Computed values

Crystal & Space group & Functional & Remark & Total magnetization [μB per formula unit] \\
\hline
beta-TeO$_{2}$ & Pbca, No. 61 & HSE06+D3 & - & 0.00 \\
copper aluminum fluoride CuAlF$_{6}$ & P3, No. 143 & HSE & doubtful; another spin order may be lower & 0.67 \\